Calculated properties

formula & symmetry & functional & remark & result \\
\hline
Ru$_{3}$Ca$_{2}$O$_{8}$ & No. 12 & HSE03 & other calculations of this phase find no net moment & magnetic moment 4.00 μB/formula unit \\
Pt$_{2}$La$_{2}$O$_{7}$ & No. 227 & HSE06 & - & net moment 0.00 μB/formula unit \\
Au5Sn4 & I4/m & r2SCAN+rVV10 & - & net moment per formula unit 0.00 μB \\
ZrPt & Cmcm & r2SCAN+rVV10 & - & net moment per formula unit 0.00 μB \\
tetragonal Nb$_{5}$Ge$_{3}$ & - & r2SCAN & - & net moment per formula unit 0.00 μB \\
AlZnFe$_{2}$ & No. 123 & PBEsol & other calculations of this phase find no net moment & total spin moment per formula unit 4.00 μB \\
CrPt4 & I4/m & revTPSS & not the ground state & total spin moment 2.58 μB per formula unit \\
WTi$_{4}$Ge$_{5}$Sb$_{5}$ & No. 129 & r2SCAN & - & magnetic moment 0.00 μB per formula unit \\
layered VLiO$_{2}$ & No. 166 & B3LYP & in its own antiferromagnetic order & magnetic moment 0.00 μB per formula unit \\
Ga$_{2}$NiLi & No. 225 & PBE & - & total spin moment 0.00 μB/formula unit \\
sodium tribromide (NaBr$_{3}$) & No. 12 & r2SCAN & - & total spin moment per formula unit 0.00 μB \\
MoGaYO$_{6}$ & No. 4 & r2SCAN & - & magnetic moment per formula unit 0.00 μB \\
In$_{2}$PtO$_{4}$ & No. 14 & r2SCAN+rVV10 & - & net magnetic moment per f.u. 0.00 μ_B \\
cesium fluorosulfate (CsSO$_{3}$F) & No. 9 & HSE06 & - & magnetic moment 0.00 μB/formula unit \\
Pt$_{4}$Pd$_{3}$V & No. 12 & r2SCAN & - & magnetic moment 0.00 μB per formula unit \\
AlCuCo & No. 156 & WC & another spin order may be lower & magnetic moment 1.06 μB per formula unit \\
SiMnSe4 & C2/m & r2SCAN & another spin order may be lower & net magnetic moment per f.u. 2.94 μ_B \\
SrCaHf2O6 & Imm2 & r2SCAN0 & - & total magnetic moment 0.00 μB per formula unit \\
potassium difluoroiodate (KIO$_{2}$F$_{2}$) & No. 113 & r2SCAN & - & magnetic moment 0.00 μB per formula unit \\
Mn3O4 & I41/amd & HSE06 & - & net moment 0.00 μB/formula unit \\
PdRb$_{2}$S$_{6}$ & No. 84 & r2SCAN+rVV10 & - & net moment per formula unit 0.00 μB \\
CsSmS2 & P63/mmc & r2SCAN+rVV10 & 4f moments left out & total magnetic moment 0.00 μB per formula unit \\
Cu$_{4}$Ag$_{2}$Ni & No. 160 & r2SCAN & - & magnetic moment 0.45 μB per formula unit \\
Ru$_{6}$Nb$_{7}$B$_{8}$ & No. 6 & r2SCAN & the magnetic order is undecided & net magnetic moment 0.34 μB/formula unit \\
AlSiTe3 & R-3 & r2SCAN & - & magnetic moment 0.00 μB/formula unit \\
double perovskite strontium aluminum niobate & - & r2SCAN & - & magnetic moment per formula unit 0.00 μB \\
Tl$_{2}$F$_{3}$ & No. 14 & r2SCAN+rVV10 & - & total spin moment 0.00 μB/formula unit \\
TiFeBiPbO$_{6}$ & No. 7 & r2SCAN+U & - & magnetic moment 0.00 μB per formula unit \\
Ni3As2 & Pnma & PBEsol & - & total spin moment 0.00 μB/formula unit \\
Bi$_{3}$In$_{4}$As & No. 215 & r2SCAN+rVV10 & - & net moment per formula unit 0.00 μB \\
Ni6AlSi & P4/mmm & r2SCAN & - & magnetic moment 1.23 μB/formula unit \\
Ta$_{2}$AmO$_{7}$ & No. 12 & r2SCAN & - & total spin moment 5.0 μB per formula unit \\